[DFT (LDA)] Cs4IF3 [#221]: isotropic aggregate VS = 1.360 km s⁻¹, Debye temperature from elastic constants = 138.3 K
[DFT-PBEsol] Ti4S5O [#5]: isotropic aggregate VS = 4.007 km s⁻¹, Debye temperature from elastic constants = 526.3 K
[DFT-r2SCAN] BaYAgSTe2 [Cmcm]: isotropic aggregate VS = 2.133 km s⁻¹, Debye temperature from elastic constants = 227.9 K
[DFT-PBEsol] AlGa4N3O3 [#25]: isotropic aggregate VS = 3.114 km s⁻¹, Debye temperature from elastic constants = 452.0 K
[r²SCAN+rVV10] InB3N4 [#8]: isotropic aggregate VS = 3.737 km s⁻¹, Debye temperature from elastic constants = 577.1 K
[PET-OMat-S (machine-learned potential)] Zr4Co4ZnAg [#12]: isotropic aggregate VS = 2.032 km s⁻¹, Debye temperature from elastic constants = 270.0 K
[DFT-PBEsol] Hf3Co4Zn [#166]: isotropic aggregate VS = 2.335 km s⁻¹, Debye temperature from elastic constants = 322.2 K